formula, space group, functional, result
Ag3MgSr2, "Fmmm, #69", r2SCAN, imaginary part of the interband dielectric function at 0.5 eV 37; imaginary part of the interband dielectric function at 0.75 eV 15; imaginary part of the interband dielectric function at 1 eV 13; imaginary part of the interband dielectric function at 1.25 eV 20; imaginary part of the interband dielectric function at 1.5 eV 15; imaginary part of the interband dielectric function at 2 eV 10
TaLi2O3, "Immm, #71", r2SCAN, imaginary part of the interband dielectric function at 0.5 eV 2.0; imaginary part of the interband dielectric function at 0.75 eV 0.02; imaginary part of the interband dielectric function at 1 eV 0.07; imaginary part of the interband dielectric function at 1.25 eV 0.08; imaginary part of the interband dielectric function at 1.5 eV 0.07; imaginary part of the interband dielectric function at 2 eV 0.06
Ga2IrRhTi2Li2, "P-4m2, #115", r2SCAN, imaginary part of the interband dielectric function at 3 eV 11; imaginary part of the interband dielectric function at 5 eV 9.1
Al2Rh4MgSc, "P4/mmm, #123", r2SCAN, imaginary part of the interband dielectric function at 3 eV 13; imaginary part of the interband dielectric function at 5 eV 9.7
Mg4NiPt3, I4/mmm, r2SCAN, imaginary part of the interband dielectric function at 3 eV 7.7; imaginary part of the interband dielectric function at 5 eV 4.9
Na3CmF8, "I4/mmm, #139", r2SCAN, imaginary part of the interband dielectric function at 0.5 eV 0.55; imaginary part of the interband dielectric function at 0.75 eV 2.8; imaginary part of the interband dielectric function at 1 eV 2.7; imaginary part of the interband dielectric function at 1.25 eV 1.3; imaginary part of the interband dielectric function at 1.5 eV 0.79; imaginary part of the interband dielectric function at 2 eV 0.82
NiBaSi, "Cmce, #64", r2SCAN, imaginary part of the interband dielectric function at 3 eV 6.5; imaginary part of the interband dielectric function at 5 eV 6.4
Ta5Ru6In, P2/m, r2SCAN, imaginary part of the interband dielectric function at 3 eV 28; imaginary part of the interband dielectric function at 5 eV 15